{"formula": "Ga5N2P2As", "sg": "#160", "xc": "r2SCAN+SOC", "energy of formation [eV/atom]": -0.3}
{"formula": "SnFeSr2O6", "sg": "#123", "case": "tin-119 Mössbauer spectra", "xc": "r²SCAN", "isomer shift against CaSnO3 or SnO2 (Sn) [mm/s]": -0.05, "quadrupole splitting (Sn) [mm/s]": -0.69, "field gradient Vzz (Sn) [×10²¹ V/m²]": 8.34, "field gradient's asymmetry (Sn)": 0.00}
{"formula": "Al8Mn4Th", "sg": "#139", "case": "(111) surface", "xc": "r²SCAN", "surface energy [J/m2]": 1.5}
{"formula": "Pt4Se", "sg": "P-421c", "xc": "PET-OMat-S (machine-learned potential)", "energy of formation [eV/atom]": 0.1}
{"formula": "SrSnTeSe", "sg": "Pmm2", "xc": "r2SCAN+rVV10", "energy above hull [meV/atom]": 112, "cohesive energy [eV/atom]": 3.88, "density [g/cm³]": 5.19, "formation energy with spin-orbit coupling [eV/atom]": -1.215}
{"formula": "beta-CrPO4", "sg": "Cmcm", "xc": "r2SCAN+U", "vibrational free energy (50 K) [meV/atom]": 97, "vibrational free energy (100 K) [meV/atom]": 97, "vibrational free energy (200 K) [meV/atom]": 92, "vibrational free energy (298 K) [meV/atom]": 82, "vibrational free energy (600 K) [meV/atom]": 21, "vibrational free energy (1000 K) [meV/atom]": -111}
{"formula": "LuPt2B", "sg": "P6222", "xc": "r²SCAN", "nearest neighbours (Pt–B) [Å]": 2.06, "nearest neighbours (Lu–B) [Å]": 2.94}
{"formula": "Cs2NpO6", "sg": "#71", "xc": "HSE06", "theoretical band gap [eV]": 2.7}
{"formula": "GaPO4·H2O", "sg": "C2/c", "xc": "r²SCAN", "field gradient Vzz (Ga) [×10²¹ V/m²]": 11.1, "field gradient's asymmetry (Ga)": 0.29, "quadrupole coupling size (Ga) [MHz]": 45.9, "highest NQR line (Ga) [MHz]": 23.3, "field gradient Vzz (H) [×10²¹ V/m²]": 2.32, "field gradient's asymmetry (H)": 0.06}
{"formula": "AgAuCF6", "sg": "P-1", "xc": "r2SCAN+rVV10", "energy of formation [eV/atom]": -1.5}
{"formula": "NbVTe2Cl6O2F8", "sg": "Pm", "xc": "r²SCAN", "volume [Å³/atom]": 19}
{"formula": "Hf2Zr3Si4", "sg": "P21/c", "xc": "r²SCAN", "states at Fermi level with spin-orbit coupling [per eV per atom]": 0.48, "cohesive energy with spin-orbit coupling [eV/atom]": 6.14}
{"formula": "Cu2Pt2Ni5", "sg": "#12", "xc": "r2SCAN + SOC", "magnetic anisotropy constant [MJ/m³]": 1.02, "magnetic anisotropy energy [meV per magnetic atom]": 0.14, "magnetic anisotropy field [T]": 5.5, "magnetic hardness parameter": 2.42, "bound on the energy product [kJ/m³]": 44, "spin magnetisation [T]": 0.47}
{"formula": "RuLa2Ba", "sg": "#166", "xc": "r²SCAN", "field gradient's asymmetry (Ru)": 0.00}
{"formula": "Hg3MgSe4", "sg": "#215", "xc": "HSE06", "theoretical least direct gap [eV]": 0.76}
{"formula": "hexagonal antiperovskite Ba3SbN", "sg": "P63/mmc", "case": "at 300 K", "xc": "r2SCAN+rVV10", "lattice thermal conductivity (a) [W/(m K)]": 0.86, "lattice thermal conductivity (b) [W/(m K)]": 0.86, "lattice thermal conductivity (c) [W/(m K)]": 2.7}
{"formula": "YAg2Ge2", "sg": "I4/mmm", "xc": "r²SCAN", "states at the Fermi level [per eV per atom]": 0.20}
{"formula": "Zn2Cd2S3Te", "sg": "#160", "case": "(11-20) surface, film 8.1 angstroms in thickness", "xc": "GAM", "theoretical smallest direct gap [eV]": 1.696}
{"formula": "MgHfSn2", "sg": "R-3m", "case": "119Sn Mössbauer spectrum", "xc": "r²SCAN", "isomer shift against CaSnO3 or SnO2 (Sn) [mm/s]": 2.16, "quadrupole splitting (Sn) [mm/s]": 1.89, "field gradient Vzz (Sn) [×10²¹ V/m²]": -22.7, "field gradient's asymmetry (Sn)": 0.00}
{"formula": "PdZnBi2O6", "sg": "#146", "xc": "r²SCAN", "gap slope with pressure [meV/GPa]": 12.7, "theoretical gap slope with log volume [eV]": -1.40, "theoretical least direct gap slope with log volume [eV]": -2.01, "hydrostatic bulk modulus [GPa]": 110}
{"formula": "L10 NiCo", "sg": "#123", "case": "double counting: fixed, bands: pbesol, kelvin: 600", "xc": "PBEsol+DMFT at 600 K with a fixed double counting", "magnetic ions' share of the states at the poorer edge of the gap by DMFT, taken as 0 if there is no gap or a wide band sets it [%]": 0.00}
{"formula": "Y6AuS5", "sg": "C2/m", "xc": "r²SCAN", "elastic constant (C44) [GPa]": 68.7, "elastic constant (C55) [GPa]": 68.2, "elastic constant (C66) [GPa]": 50.6, "elastic constant (C15) [GPa]": -24.8, "elastic constant (C25) [GPa]": 23.3, "elastic constant (C35) [GPa]": -1.0}
{"formula": "Sn3Pb2SrTe6", "sg": "#12", "xc": "r2SCAN+rVV10", "mean Bader charge (Sr) [e]": 1.45, "mean Bader charge (Pb) [e]": 0.73, "mean Bader charge (Sn) [e]": 0.75, "mean Bader charge (Te) [e]": -0.86}
{"formula": "FeGeSbO6", "sg": "#102", "xc": "r2SCAN+U", "elastic constant (C11) [GPa]": 289, "elastic constant (C12) [GPa]": 180, "elastic constant (C13) [GPa]": 155, "elastic constant (C33) [GPa]": 483, "elastic constant (C44) [GPa]": 121, "elastic constant (C66) [GPa]": 219}